crystal, space group, system, theory, remark, result
tetragonal Ca₂Ge₃Ni₄Rh, "P-4m2, tetragonal", -, r2SCAN, -, shear modulus 38.0 GPa; Young's modulus 103 GPa; Poisson ratio 0.35; density 6.62 g/cm³; hydrostatic bulk modulus 113 GPa; universal anisotropy index 0.60
monoclinic Fe₂Nb₂O₇, "C2/m, monoclinic", -, r2SCAN+U, -, energy above hull 62 meV/atom; density 4.47 g/cm³
amorphous Hf₂In₂O₇/GaN stack, -, -, dielectric-dependent PBE0, a learned potential made the glass, theoretical insulator gap 4.247 eV
a-GeTeSe (atomic ratio Ge:Te:Se = 40:36:24), -, -, r2SCAN+rVV10, a learned potential made the glass; this method failed its lab check; its conductivities tend to be low, Allen-Feldman thermal conductivity at 300 K 0.153 W/(m K); thermal diffusivity at 300 K 0.118 mm²/s
orthorhombic BiInZr₆, "Amm2, orthorhombic", -, r2SCAN, -, colour CIELAB (L*) 78; colour CIELAB (a*) -1; colour CIELAB (b*) 3; colour CIELAB (C*) 3
La2FeZnO6, R-3, at 10 GPa, CHGNet 0.3.0 (machine-learned potential), -, volume 11.6 Å³/atom
orthorhombic C₈H₁₇Cl₄N₃O₄Sn, "Ima2, orthorhombic", -, r2SCAN+rVV10, -, mean Bader basin volume (N) 11.0 Å³; mean Bader basin volume (H) 5.1 Å³; mean Bader basin volume (Sn) 11.6 Å³; mean Bader basin volume (C) 7.3 Å³; mean Bader basin volume (O) 16.6 Å³; mean Bader basin volume (Cl) 35.6 Å³
hexagonal C₂GeNb₄Zn, "P-6m2, hexagonal", -, r2SCAN, -, bulk modulus 180 GPa